DFT results

Q: What does DFT (r2SCAN) give for BiScTeO6 (P-31c, No. 163) (temp. 600 K)?
A: The cubic-to-harmonic force ratio in percent at classical thermal displacements is 20, the percentage contribution of four-phonon processes to the scattering of heat-carrying phonons is 15 and the off-diagonal contribution to lattice thermal conductivity in percent is 28.

Q: What does PET-OMat-S (machine-learned potential) give for LiCu2N2 (I4/mmm, No. 139)?
A: The ΔH_f is 0.39 eV per atom.